Calculated properties

- orthorhombic ferric oxide (No. 36): r²SCAN+U cell volume (20 atoms) 318.2 Å³
- cubic LiMgIn2 (No. 216): PET-OMAD-S (machine-learned potential) cell volume (Z = 4) 352.4 Å³
- TbSc4 (Fmmm): DFT-PBEsol cell volume (20 atoms) 488.1 Å³, volume per atom 24.41 Å³
- hexagonal Pt6SiGe2 (No. 174): PET-OMAD-S (machine-learned potential) cell volume 134.3 Å³, number of formula units Z 1
- orthorhombic Na3Sr2YbBiAs2 (No. 38): r²SCAN+rVV10 cell volume (18 atoms) 492.3 Å³
- orthorhombic MnFe11Pt2Pd2 (No. 38): DFT-PBEsol cell volume 399.5 Å³, number of formula units Z 2
- L12 Ni3Co (Pm-3m): DFT (r2SCAN) cell volume 42.44 Å³, number of formula units Z 1
- tetragonal CoPd4Al5 (No. 123): DFT (r2SCAN) cell volume 136.8 Å³, number of atoms in the cell 10, volume per atom 13.68 Å³
- monoclinic C10H16Br6In2P2 (No. 6): r²SCAN+rVV10 cell volume (Z = 1) 579.6 Å³
- orthorhombic perovskite strontium hafnate (No. 62): DFT (r2SCAN) cell volume (20 atoms) 273.0 Å³
- monoclinic antimony pentoxide (No. 15): r²SCAN0 cell volume 313.7 Å³, number of formula units Z 4
- rhombohedral ordered Hg0.5Mg0.5Se (No. 160): DFT (r2SCAN) cell volume (hexagonal axes, 12 atoms) 334.4 Å³, volume per atom 27.87 Å³
- NaBaTiTaO6 (F-43m): hybrid DFT (HSE06) cell volume 495.6 Å³, number of formula units Z 4, volume per atom 12.39 Å³
- orthorhombic BaSmAuSe3 (No. 63): DFT-PBE cell volume (Z = 4) 669.4 Å³
- tetragonal CsRh4Ge2As (No. 129): DFT (r2SCAN) cell volume (Z = 2) 337.9 Å³, volume per atom 21.12 Å³
- SrSb2Te4 (Cmcm): DFT (r2SCAN) cell volume (Z = 4) 971.0 Å³